First-principles data

Within a dielectric-dependent hybrid+SOC, BiScO3/BaTiO3 on a (001) BaTiO3 substrate (remark: this method failed a lab check: barrier for electrons) is found to have an E_c(BaTiO3) - E_c(BiScO3) of -1.02 eV. Within r²SCAN+rVV10, monoclinic Rb3CmBr6 in P2_1/c, #14 is found to have a 4p orbital population per Rb atom (occupied states) of 6.0, a rubidium 4p band centre (filled states only, valence band top at zero) of -9.11 eV, a Cm 6d electron count per atom (filled states) of 1.8, a Cm 5f electron count per atom (filled states) of 7.1, a centroid of the occupied Cm 5f PDOS (VBM set to zero) of -1.62 eV and a 4p orbital population per Br atom (occupied states) of 5.6. Nb substituting for Ta in cubic RuTaSr2O6 in Fm-3m, #225 (1 of 4 replaced) was studied in PET-OMat-S (machine-learned potential), where its energy of substitution equals 1.0 eV. Within r²SCAN+U+rVV10, monoclinic TiPuTlCl6 in C2/c, #15 is found to have a cell volume per atom of 30 Å³/atom. Within r²SCAN+rVV10 with HSE06 band edges, Se substituting for Cl in monoclinic C14H14Cl2N4Zn in P2_1, #4 (Wyckoff position 2a at (0.39, 0.02, 0.13), chemical potentials set by the host's decomposition phases) is found to have a formation energy (charge +1, Fermi level at VBM) of 0.72 eV, a formation energy (charge 0, Fermi level at VBM) of 1.48 eV and a formation energy (charge -1, Fermi level at VBM) of 4.29 eV. Within DFT-r2SCAN, orthorhombic PtMn3Ti4 in Pmmm, #47 is found to have a 3d orbital population per Ti atom (occupied states) of 2.9, a Ti 3d-band center vs. E_F (occupied states) of -1.97 eV, a 3d orbital population per Mn atom (occupied states) of 6.0, a Mn 3d-band center vs. E_F (occupied states) of -1.63 eV, a 5d orbital population per Pt atom (occupied states) of 8.8 and a Pt 5d-band center vs. E_F (occupied states) of -4.72 eV. Within r²SCAN+rVV10, hexagonal Dy(0001)/TiSi2(010) (Fddd), lattice match 2 is found to have a work of separation per unit area of 2.93 J m-2, a shortest distance across the interface of 2.73 Å and a contact potential of -1.05 eV. orthorhombic Cs2LiNdB2O6 in Pbcm, #57 (T = 300 K) was studied in DFT-r2SCAN, where its κ_ph ∥ a equals 0.82 W m-1 K-1, its lattice thermal conductivity along the b axis equals 0.96 W m-1 K-1 and its κ_lat (c axis) equals 1.3 W m-1 K-1. Within DFT-HSE06, monoclinic TiLi5P3 in C2/c, #15 is found to have a theoretical direct gap E_g^dir of 1.50 eV and a theoretical fundamental gap including spin–orbit effects of 1.26 eV. tetragonal Al2Ir2CoMnZr2 in P-4m2, #115 was studied in DFT-r2SCAN, where its 4d orbital population per Zr atom (occupied states) equals 3.2, its Zr 4d-band center vs. E_F (occupied states) equals -3.01 eV, its 3d orbital population per Mn atom (occupied states) equals 5.6, its Mn 3d-band center vs. E_F (occupied states) equals -3.34 eV, its 3d orbital population per Co atom (occupied states) equals 7.8 and its Co 3d-band center vs. E_F (occupied states) equals -2.21 eV. tetragonal In5CuY in P4/mmm, #123 was studied in PBEsol+SOC, where its average DOS within approximately ±0.2 eV of the Fermi level equals 0.424 states/eV per atom. tetragonal AuPd2Y3 in P4/mmm, #123 was studied in DFT-r2SCAN, where its interband ε_2 at 0.5 eV equals 53, its interband ε_2 at 0.75 eV equals 16, its interband ε_2 at 1 eV equals 10, its interband ε_2 at 1.25 eV equals 12, its interband ε_2 at 1.5 eV equals 9.4 and its interband ε_2 at 2 eV equals 5.9.